At the r²SCAN + SOC level, TiRhAs (No. 62) (remark: The undoped crystal's own electrons and holes change the coefficient by 10 μV/K or more up to 10²¹ per cm³ at 300 K, up to 10²¹ at 600 K and up to 10²¹ at 900 K, and the second set's often at heavier doping and lower temperature too. Those values hang on the overlap, and on giving electrons and holes the same relaxation time. r2SCAN can close a real gap. HSE06 gives these bands no gap) shows a undoped Seebeck coefficient with scattering by density of states (300 K) of -41 μV/K, a undoped Seebeck coefficient with scattering by density of states (600 K) of -37 μV/K and a undoped Seebeck coefficient with scattering by density of states (900 K) of -26 μV/K.
According to r²SCAN with HSE06 band edges, copper-site cobalt in tetragonal copper cadmium germanium selenide (in the growth that favours it most) (remark: further charges may be stable) has a formation energy with Fermi level at valence band top (charge +1) of 0.03 eV, a formation energy with Fermi level at valence band top (charge 0) of 0.82 eV and a formation energy with Fermi level at valence band top (charge -1) of 2.54 eV.
At the r2SCAN meta-GGA level, La₂FeZnC (No. 123) shows an energy of formation of -0.21 eV/atom.
According to r2SCAN meta-GGA, Gd4Hf3O12 (P-1) has a mean electron mass of 3.80 m_e.
According to PET-MAD-S 1.6+D3(BJ) (machine-learned potential), Cd₅HgSe₂Te₄ (No. 5) has a bulk modulus of 43 GPa.
At the r²SCAN+rVV10 level, CsRb₂YI₆ (No. 146) shows an energy above hull of 63 meV/atom, a cohesive energy of 3.22 eV/atom, a density of 3.72 g/cm³ and a formation energy with spin-orbit coupling of -1.649 eV/atom.
At the r2SCAN meta-GGA level, Sc₃Ag₉Zn₂ (No. 71) shows an absorption of a small sphere in water (400 to 700 nm) of 24 μm²/μm³ and an absorption of a small sphere in water (700 to 1350 nm) of 4.3 μm²/μm³.
In experiments on K2ZrSi3O9·H2O (P212121), the density is 2.79 g/cm³ (umbite, single crystal). According to r2SCAN meta-GGA, K₂ZrSi₃O₉·H₂O (No. 19) has an energy above hull of 0.0 meV/atom, a cohesive energy of 5.76 eV/atom and a density of 2.80 g/cm³.